Simulation summary

Calculations on YIr2GaSi (P4/nmm) with r2SCAN yield a bulk modulus of 178 GPa.
Calculations on hole transport in SmMgIn (P-62m) with r2SCAN+SOC (remark: The undoped crystal's own electrons and holes change the coefficient by 10 μV/K or more up to 10²⁰ per cm³ at 300 K, up to 10²¹ at 600 K and up to 10²¹ at 900 K, and the second set's often at heavier doping and lower temperature too. Those values, of which some even have their sign reversed, hang on the overlap, and on giving electrons and holes the same relaxation time. r2SCAN can close a real gap. In the DFT code and without spin-orbit coupling, HSE06 gives these bands no gap) yield a Seebeck coefficient α for a doping density of 1e+18/cm³ at 900 K of -24 μV K⁻¹, a Seebeck coefficient α for a doping density of 1e+19/cm³ at 900 K of -23 μV K⁻¹, a Seebeck coefficient α for a doping density of 1e+20/cm³ at 900 K of -18 μV K⁻¹ and a Seebeck coefficient α for a doping density of 1e+21/cm³ at 900 K of 44 μV K⁻¹.